{"compound": "monoclinic Sr3Ga2P4", "space_group": "C2/c", "system": "Nd replacing Sr (Nd_Sr), site 4e at 0 0.1 0.25", "method": "hybrid DFT (HSE06)", "remark": "4f levels left out", "transition level above valence band (+1/0) [eV]": 1.52, "transition level below conduction band (+1/0) [eV]": 0.26}